Simulation summary

MnGeS3 [P21/c], at 300 K | r2SCAN+rVV10 | median heat-carrier speed in the most thermally conductive direction 2.3 km/s | τ_median of heat carriers along the axis of largest κ 9.6 ps
CaAu9Al2 [I41/amd] | r²SCAN | ħω_p 4.57 eV | Fermi velocity vF (rms) 6.74 ×10⁵ m/s | product of resistivity and mean free path 17.1 ×10⁻¹⁶ Ω m² | smallest principal plasma frequency 4.37 eV | maximum Drude plasma frequency 4.94 eV | ρλ product along the best axis 15.2 ×10⁻¹⁶ Ω m²
Ag4Sb3Se8 [R-3m] | r2SCAN+rVV10 | ε2 at 3 eV excluding the intraband (Drude) term 15 | ε2 at 5 eV excluding the intraband (Drude) term 8.2
kesterite Cu2ZnGeS4 [I-4] | r²SCAN | wavenumber of the most intense Raman band 341 1/cm | strongest Raman peak area as % of total spectral area 42 | Raman scattering efficiency S of the strongest mode 16000 ×10⁻⁹ per cm per sr | Raman scattering efficiency dS/dΩ summed over all modes 38000 ×10⁻⁹ per cm per sr | average electronic permittivity εel 8.20 [lab value: Cu2ZnGeS4 (phase not stated): electronic permittivity 6.3 (Sellmeier extrapolation to infinite wavelength, spectroscopic ellipsometry)]
Ni3In [Pm-3m], (110) surface, ending in half a plane of Ni over NiIn | r²SCAN | surface formation energy 1.66 J/m^2
La2Ir4CuSn3 [P-4m2] | r²SCAN | ε′(633 nm) -2.1 | imaginary part of the dielectric function at 633 nm 18
RbAcHgO3 [P21/m] | r²SCAN | hull distance 52 meV atom⁻¹ | atomization energy per atom 4.26 eV atom⁻¹ | density 6.75 g/cm3 | formation energy per atom including spin-orbit coupling -2.060 eV atom⁻¹
petedunnite (CaZnSi2O6), hole-type charge carriers | r2SCAN + SOC | Seebeck coefficient S at T = 600 K and doping concentration 1e+18 cm⁻³ 800 μV K⁻¹ | Seebeck coefficient S at T = 600 K and doping concentration 1e+19 cm⁻³ 602 μV K⁻¹ | Seebeck coefficient S at T = 600 K and doping concentration 1e+20 cm⁻³ 404 μV K⁻¹ | Seebeck coefficient S at T = 600 K and doping concentration 1e+21 cm⁻³ 213 μV K⁻¹
Th2NiC [Cmcm] | r²SCAN | compression modulus 112 GPa
ordered Hf0.25Zr0.75O2 [I-42m] | r²SCAN | electron-phonon contribution to the band gap temperature coefficient at 300 K (fixed lattice) -0.58 meV/K | band gap ZPR at fixed lattice parameters -520 meV | phonon-induced band gap shift at 300 K (fixed lattice, including zero-point motion) -611 meV
Ca2Cu3Si [P63/mmc] | r²SCAN | ε′(633 nm) -2.0 | imaginary part of the dielectric function at 633 nm 14
La6Pt2N [P21/c] | r²SCAN | density 8.00 g/cm3 | energy relative to the most stable decomposition products 18 meV atom⁻¹ | DOS(EF) 0.83 per eV per atom
Mg3TaO2N2 [P4/mmm] | r²SCAN | density 6.61 g/cm3 | energy relative to the most stable decomposition products 203 meV atom⁻¹ | atomization energy per atom 5.51 eV atom⁻¹ | DOS(EF) 0.14 per eV per atom
CsCeSeF2 [Cmcm] | r2SCAN+rVV10 | net magnetization 0.20 μB per atom
AlBP2 [P-4m2], on the lattice of AlBAs2 | r²SCAN | minimum optical phonon frequency ω_min at the Γ point (imaginary modes negative) 134.8 1/cm
La2Zn2PSbO2 [P4mm], +3% uniaxial strain along [100] | PBEsol | ΔE vs. the undeformed cell 6.267 meV atom⁻¹ | σ (uniaxial, tension positive) 3.500 GPa
IrAsTe [Pca21], -1.5% uniaxial strain along [010] | mBJ (remark: doubtful) | mh* (harmonic average over directions) 0.351 m₀
CsCoOsP2 [I-4m2] | r²SCAN | principal EFG component Vzz at the Cs site -10.8 ×10²¹ V/m² | electric field gradient asymmetry η at the cesium nucleus 0.00 | modulus of the cesium nuclear quadrupole coupling e²Qq/h 0.892 MHz | highest pure quadrupole resonance frequency of cesium 0.191 MHz | principal EFG component Vzz at the Co site -1.08 ×10²¹ V/m² | electric field gradient asymmetry η at the cobalt nucleus 0.00
ThP(100) (Fm-3m)/BaHBr(001) (P4/nmm) interface | r2SCAN+rVV10 (remark: this method failed a lab check: work of separation) | work of separation W_sep 0.39 J/m^2
Ba3Cu2As4 [C2/m] | r2SCAN+rVV10 | compression modulus 52 GPa
Na3Y(CO3)3 [Ama2] | r²SCAN (remark: signs depend on the cell's orientation) | d33 (SHG) 1.26 pm/V | d31 (SHG) -0.98 pm/V | d32 (SHG) -0.26 pm/V
NiMnTeO6 [P42nm] | r2SCAN+U and HSE06 (remark: signs depend on the cell's orientation) | piezoelectric strain tensor component d15 0.5 pC/N | piezoelectric strain tensor component d31 -0.4 pC/N | piezoelectric strain tensor component d33 0.6 pC/N
Pd2Si(311) surface [Fm-3m], 11.9 Å film | LDA | work function Φ 4.87 eV [lab value: Pd2Si (P-62m): work function 5.1 eV]
Ni6GaTe2 [I4mm] | r²SCAN | R at λ = 450 nm 49 % | R at λ = 550 nm 62 % | R at λ = 633 nm 64 % | R at λ = 650 nm 65 %
Y2NiZn [Amm2] | r²SCAN | V/N 21.8 Å3/atom
γ-Cu2V2O7(010) surface, top layer O, then O and Cu2O | r²SCAN | outward relaxation of surface O atoms relative to the slab center -0.08 angstrom
ZrTaFe2 [P4/mmm] | PBEsol | V/N 14.6 Å3/atom
SrLaTe2 [P-3m1] | r2SCAN+rVV10 | nearest-neighbour La–Te distance 3.21 angstrom | nearest-neighbour Sr–Te distance 3.30 angstrom
Ag3NbS2TeSe [Cm], +2% biaxial strain in the (001) plane | HISS | calculated energy gap 2.26 eV
Pt2P [Cmc21] | r²SCAN | ⟨V_Bader⟩(Pt) 17.0 Å^3 | ⟨V_Bader⟩(P) 12.1 Å^3
V5Ge [Cmmm] | PET-OMat-S (machine-learned potential) | Hill-averaged shear modulus GH 56.82 GPa | Young's modulus E in the Hill approximation 154.0 GPa | Voigt-Reuss-Hill Poisson ratio ν_VRH 0.355 | vL (polycrystal) 6.143 km/s | vt (polycrystal) 2.915 km/s | Debye temperature from elastic wave velocities 409.6 K
Ca2BiFeO6 [C2/m] | r2SCAN+U | enthalpy of formation -2.17 eV atom⁻¹